Crystal; Space group; Case; Theory; Result
KSScSe; #160; -; QSGW with the vertex; "bandgap E_g (QSGW + vertex) 3.06 eV; lowest direct QP bandgap (QSGW incl. vertex correction) 3.87 eV"
In5Ir2; -; slab model of the (001) surface, ≈11 Å thick, In → La substitution at the outermost In sites; hybrid DFT (HSE06); computed bandgap 0.00 eV
MgNpS5Sr2; #36; -; DFT (r2SCAN); computed bandgap 1.36 eV
BCl6Sc4; #55; -; DFT (r2SCAN); "Sc-3d N(E_F) per eV per Sc atom 0.92; B-2p N(E_F) per eV per B atom 0.043; Cl-3p N(E_F) per eV per Cl atom 0.033"